Crystal & Space group & Functional & Theoretical band gap (including any spin-orbit correction) minus the self-trapped electron level depth [eV] \\
\hline
cubic zirconium(IV) oxide & Fm-3m, No. 225 & derived from HSE06, and from the study of self-trapping (r2SCAN, with the carrier's self-interaction removed), with any spin-orbit correction & 4.02 \\